{"formula": "850 °C-grown Ge with 10^19.63/cm³ Ga doping", "xc": "VASP (PBEsol with hybrid band edges)", "remark": "an upper limit", "compensating charge density (log10 of the value in cm⁻³)": 12}